Simulation summary

HSE06 gives Zr8NiPtGa2 (space group #89) a calculated VBM–CBM gap of 0.00 eV.
HSE06 predicts that CaCdW2O8 (space group #82) has a calculated minimum direct energy gap of 4.81 eV, a calculated density of 6.97 g/cc and a ΔE vs. competing phases of 20 meV per atom.
r2SCAN predicts that CaIr2Ga5 (space group #71) has a Drude plasma energy ħΩ_p of 4.44 eV, an rms electron group velocity at EF of 6.18 ×10⁵ m/s, a ρλ of 16.1 ×10⁻¹⁶ Ω m², a ħω_p,min of 3.88 eV, a largest principal value of ωp of 5.37 eV and a product of bulk resistivity and mean free path (ρ0λ) along the optimal axis of 11.0 ×10⁻¹⁶ Ω m².
r2SCAN gives Fe6Zn2B (space group #225) an electronic DOS at the Fermi energy of 0.35 per eV per atom.
r2SCAN+rVV10 with HSE06 band edges gives a N atom occupying an O lattice site in stibioclaudetite (SbAsO3) (space group #14) (site 4e at 0.35 0.64 0.45, in the growth that favours it most) (remark: further charges may be stable) a formation energy with the Fermi level at midgap of 2.30 eV.
MACE-MPA-0 (machine-learned potential) predicts that MnRuBi4 (space group #10) (remark: not the ground state) has a mean atomic volume of 25.5 Å³/atom.
r2SCAN predicts that CsRb2RuF6 (space group Pmmn) has a hull distance of 35 meV per atom, a cohesive energy (E_coh) of 3.96 eV atom⁻¹ and a calculated density of 3.99 g/cc.
r2SCAN+rVV10 gives RbNpS2 (space group P63/mmc) a me* (∥ ab) of 0.42 m0 and an electron effective mass along the c axis of 0.67 m0.
r2SCAN gives the YCoIn5 (100) surface (space group #123) (top layer YCoIn2, then 3 In) an electron work function of 4.02 eV.
r2SCAN predicts that FeTa4Se8 (space group #194) has an abs(m_spin) on Fe (SOC) of 3.22 μB and a total spin magnetization with SOC of 3.18 μB per formula unit.
HSE06 gives KMgCuSe2 (space group #13) a calculated smallest valence-to-conduction band gap at the same k-point of 3.407 eV.
TASK predicts that PtGe4S2Se3 (space group R3m) has a calculated VBM–CBM gap of 0.00 eV.
r2SCAN gives Cu4Zn3Al2 (space group #164) an optical dielectric constant (real part, 633 nm) of 1.7 and an Im(ε) at 633 nm of 33.
r2SCAN predicts that Hf2Co2Sn (space group #127) has a per-atom electron population of the occupied Sn(5p) states of 3.0 and an occupied Sn 5p band center relative to the Fermi level of -3.69 eV.
r2SCAN + spin-orbit coupling gives ZnHfN2 (space group #141) a relaxation-time-normalized electrical conductivity of the undoped crystal parallel to the a axis at 900 K of 0.0015 ×10¹⁸ per Ω m s and an intrinsic c-axis conductivity normalised by the relaxation time τ at 900 K of 0.00058 ×10¹⁸ per Ω m s.
r2SCAN predicts that an OsO2/SiGe(110) Schottky junction has an interface energy per unit area of -4.28 J/m2.
CAM-B3LYP predicts that ferberite (iron tungstate) (on the r2SCAN+U structure) has a calculated VBM–CBM gap of 5.57 eV.
SevenNet-l3i5 (machine-learned potential) gives SrLi2O2 (space group #141) a minimum optical phonon frequency ω_min at the Γ point (imaginary modes negative) of -71.96 1/cm.
r2SCAN+rVV10 with HSE06 band edges predicts that a N atom occupying a Te lattice site in HgCd2Te2Se (space group #36) has an E(0/−) - E_VBM of 0.03 eV and an E_CBM - E(0/−) of 0.98 eV.
r2SCAN gives YRuGe (space group Pnma) a ρλ product along the least favorable axis of 29.2 ×10⁻¹⁶ Ω m².
r2SCAN predicts that Cs2AgH3 (space group #15) has a K/G of 2.23, a vl of 2.10 km/s, a shear wave velocity of 1.11 km/s, a vm of 1.24 km/s, a T_Debye of 125 K and a minimum lattice thermal conductivity of 0.27 W/m·K.
r2SCAN gives Zr3Ni4Bi2Sb2 (space group #121) a vibrational contribution to the free energy at 50 K of 30 meV per atom, a vibrational contribution to the free energy at 100 K of 26 meV per atom, a vibrational contribution to the free energy at 200 K of 8 meV per atom, a vibrational contribution to the free energy at 298 K of -22 meV per atom, a vibrational contribution to the free energy at 600 K of -157 meV per atom and a vibrational contribution to the free energy at 1000 K of -394 meV per atom.
MACE-MPA-0 (machine-learned potential) predicts that Rb4HIBr2 (space group #10) has a Voigt–Reuss–Hill shear modulus of 6.27 GPa, an E_Hill of 16.22 GPa, a ν_VRH of 0.294, a polycrystalline longitudinal sound velocity of 2.593 km/s, a transverse wave speed cT in a polycrystalline solid of 1.400 km/s and a Debye temperature from elastic constants of 135.1 K.
r2SCAN predicts that La3Y3Au4 (space group #38) has a saturation magnetization of 0.019 T and a DOS spin polarization at EF of 4 %.